Ta2Co (space group No. 140), biaxially strained by -3% in the (001) plane, cell otherwise fixed
functional: EAM (force field)
energy relative to the unstrained cell: 37.50 meV/atom
mean in-plane stress, positive in tension: -13.50 GPa

SiH4Te (space group No. 38)
functional: r2SCAN+rVV10 shifted to the HSE06 gap
onset of direct absorption at 1 per μm: 3.75 eV
calculated onset above band gap: 0.49 eV
onset of direct absorption at 10 per μm: 4.64 eV
direct absorption at 589 nm: 0.00 per μm
efficiency of an ideal solar cell 0.5 μm thick by direct absorption: 0.8 %

CsUMoO6 (space group No. 74)
functional: r2SCAN+U
volume: 17.2 Å³ per atom

ZrMoN (space group No. 129), under 4 GPa
functional: optB88-vdW
volume: 13.4 Å³ per atom

K2AgIrBr6 (space group R-3)
functional: r2SCAN+rVV10
formation energy: -1.00 eV per atom

Y2ScMgO (space group No. 123)
functional: DFT (r2SCAN)
interband ε2 (3 eV): 8.9
interband ε2 (5 eV): 5.5

europium oxybromide (EuOBr) (space group No. 129), [001] axis strained uniaxially by +1.6%
functional: HSE06+D3(BJ)
remark: doubtful
calculated band gap: 2.25 eV

YMgPd5Si2 (space group P4/mmm)
functional: DFT (r2SCAN)
reflectance (450 nm): 58 %
reflectance (550 nm): 62 %
reflectance (633 nm): 61 %
reflectance (650 nm): 62 %

La2Ac4O6Te3 (space group No. 69)
functional: r2SCAN+rVV10
formation energy: -3.33 eV per atom

Mg4AuBi (space group No. 26)
functional: DFT (r2SCAN)
states at the Fermi level: 0.23 per eV per atom

CePtSi2 (space group No. 63)
functional: DFT (r2SCAN)
formation energy: -1.07 eV per atom

LiTi8C7O2 (space group No. 164), spin-orbit: if heavy
functional: DFT (r2SCAN)
resistivity at 300 K of a square wire 8 nm wide in r2SCAN, with any correction for spin-orbit coupling: 48.6 μΩ cm

LiMgAlH6 (space group No. 146)
functional: DFT (r2SCAN)
volume: 9.3 Å³ per atom

NiGaSi2O6 (space group No. 146), R3 ordered phase, 46% dissimilar pairs
functional: hybrid DFT (HSE06)
largest spin moment on one atom: 1.592 μB

K2Pt (space group Fm-3m), (111) surface, 8.6 Å film
functional: hybrid DFT (HSE06)
calculated band gap: 2.09 eV

Ti3NbN4 (space group I4/mmm)
functional: r2SCAN, harmonic
lowest optical phonon at Γ (negative if imaginary) by r2SCAN: 175 cm⁻¹
highest phonon at Γ without the LO shift by r2SCAN: 578 cm⁻¹
lowest phonon among the waves that double the cell (negative if imaginary) by r2SCAN: 138 cm⁻¹
most imaginary phonon (negative, or 0 if there is none) by r2SCAN: 0 cm⁻¹
top of the phonon spectrum by r2SCAN: 641 cm⁻¹
mean phonon frequency by r2SCAN: 367 cm⁻¹

Na2AlGaS4 (space group I-42m)
functional: DFT (PBEsol)
formation energy: -1.08 eV per atom

Y2Ni2Si3 (space group No. 63)
functional: DFT (r2SCAN)
states at the Fermi level per eV per atom of its element (Y 4d): 0.46
states at the Fermi level per eV per atom of its element (Ni 3d): 0.61
states at the Fermi level per eV per atom of its element (Si 3p): 0.25

Cd6S2Se3Te (space group No. 6), [001] axis strained uniaxially by -0.8%
functional: DFT (r2SCAN)
lattice constant a: 7.509 Å
lattice constant b: 4.346 Å
lattice constant c: 10.51 Å
density: 5.341 g/cm³
mean distance to the nearest neighbour: 2.608 Å
shortest distance from Te to its first shell of neighbours: 2.780 Å

Ag2Pb3Se4 (space group No. 12)
functional: r2SCAN+rVV10
mean Bader charge (Ag): 0.26 e
mean Bader charge (Pb): 0.95 e
mean Bader charge (Se): -0.85 e

Ba4LuIr3O12 (space group No. 166)
functional: DFT (r2SCAN)
states at the Fermi level: 0.37 per eV per atom

ordered BeTe0.5Se0.5 (space group No. 122)
functional: r2SCAN+rVV10
density: 4.75 g/cm³
energy above competing phases: 27 meV/atom
cohesive energy: 3.92 eV/atom

Ba6Bi2IBr3 (space group C2/m)
functional: r2SCAN+rVV10
states at the Fermi level per eV per atom of its element (Ba 5d): 0.66
states at the Fermi level per eV per atom of its element (Bi 6s): 0.008
states at the Fermi level per eV per atom of its element (Bi 6p): 0.071
states at the Fermi level per eV per atom of its element (I 5p): 0.028
states at the Fermi level per eV per atom of its element (Br 4p): 0.030

C4H8Li2O8 (space group No. 2), V_{C}, atomic position 2i: 0.38, 0.84, 0.17
functional: hybrid DFT (HSE06)
remark: further charges may be stable
transition level above valence band (+2/0): 1.73 eV
transition level below conduction band (+2/0): 4.72 eV
transition level above valence band (0/-2): 5.18 eV
transition level below conduction band (0/-2): 1.27 eV

MgCuP (space group No. 194), Ga_{Mg}, dopant: Ga, 25%
functional: SCAN+rVV10
density of states within about 0.4 eV of the Fermi level: 0.169 states/eV per atom

BaPt3 (space group No. 166), [11-20] axis strained uniaxially by -3%
functional: DFT (PBEsol)
lowest optical phonon at the zone centre (negative if imaginary): 30.86 cm⁻¹

Ag2AlBS4 (space group I-4)
functional: DFT (r2SCAN)
mean Bader basin volume (Ag): 20.4 Å³
mean Bader basin volume (Al): 5.3 Å³
mean Bader basin volume (B): 3.8 Å³
mean Bader basin volume (S): 24.8 Å³

CsK3Au2As2 (space group No. 6)
functional: DFT (PBEsol)
lowest optical phonon at the zone centre (negative if imaginary): 42.31 cm⁻¹

LaCaPO (space group No. 166)
functional: MACE-MPA-0 (machine-learned potential)
formation energy: -2.14 eV per atom

YPuI4 (space group No. 10)
functional: r2SCAN+rVV10
site moments (Y): 0.30 μB
site moments (Pu): 5.50 μB

protactinium(110) on a LaZn5(0001) substrate
functional: r2SCAN+rVV10
work of separation: 3.27 J/m²
shortest distance across: 3.04 Å
contact potential: -0.97 eV

CaPd2As2 (space group No. 139)
functional: DFT (r2SCAN)
states at the Fermi level per eV per atom of its element (Ca 3d): 0.22
states at the Fermi level per eV per atom of its element (Pd 4d): 0.31
states at the Fermi level per eV per atom of its element (As 4s): 0.040
states at the Fermi level per eV per atom of its element (As 4p): 0.35